{"formula": "BaCuSi", "sg": "P-6m2", "xc": "PBEsol", "volume of the conventional unit cell [Å³]": 72.43, "number of formula units Z": 1}
{"formula": "Cu5Al2Si", "sg": "I4/mmm", "xc": "r2SCAN+D4", "volume of the conventional unit cell [Å³]": 195.3, "number of atoms in the cell": 16, "volume per atom [Å³]": 12.21}
{"formula": "anatase titanium(IV) oxide", "sg": "I41/amd", "xc": "r²SCAN", "volume of the conventional unit cell (12 atoms) [Å³]": 136.8, "volume per atom [Å³]": 11.40}
{"formula": "wurtz-stannite Li2CdGeS4", "xc": "r²SCAN", "volume of the conventional unit cell (Z = 2) [Å³]": 341.1}
{"formula": "Ti5Sn2H8", "sg": "Cmmm", "xc": "r²SCAN", "volume of the conventional unit cell [Å³]": 303.3, "number of formula units Z": 2}
{"formula": "In5GaP4As2", "sg": "P1", "xc": "HSE06", "volume of the conventional unit cell (Z = 1) [Å³]": 307.4}
{"formula": "BaYPdNiO5", "sg": "P4mm", "xc": "PET-OMat-S (machine-learned potential)", "volume of the conventional unit cell [Å³]": 122.1, "number of atoms in the cell": 9, "volume per atom [Å³]": 13.56}
{"formula": "Ti3CoRh2", "sg": "P4/mmm", "xc": "r²SCAN", "remark": "doubtful", "volume of the conventional unit cell (Z = 1) [Å³]": 85.82}
{"formula": "Ti2MoCN2", "sg": "P-3m1", "xc": "PBEsol", "volume of the conventional unit cell (Z = 2) [Å³]": 115.9, "volume per atom [Å³]": 9.658}
{"formula": "HfSn2S6", "sg": "R-3", "xc": "PBE+D3(BJ)", "volume of the conventional unit cell (hexagonal axes, Z = 3) [Å³]": 608.3}
{"formula": "Ca2NiSn2O7", "sg": "P-421m", "xc": "PBE+U", "volume of the conventional unit cell [Å³]": 374.4, "number of atoms in the cell": 24}
{"formula": "BiNiO4", "sg": "I41md", "xc": "HSE06", "volume of the conventional unit cell [Å³]": 279.1, "number of atoms in the cell": 24}
{"formula": "Sn3GeS4", "sg": "R3", "xc": "r2SCAN+rVV10", "volume of the conventional unit cell (hexagonal axes, 24 atoms) [Å³]": 614.4, "volume per atom [Å³]": 25.60}
{"formula": "TaVMn2", "sg": "Pmma", "xc": "r²SCAN", "volume of the conventional unit cell (8 atoms) [Å³]": 108.0}
{"formula": "ZnWO4 (zinc tungsten oxide)", "sg": "I41/a", "xc": "N12", "volume of the conventional unit cell (Z = 4) [Å³]": 267.9}
{"formula": "ZrGe2O6", "sg": "P42/mnm", "xc": "r²SCAN", "volume of the conventional unit cell (Z = 2) [Å³]": 188.8}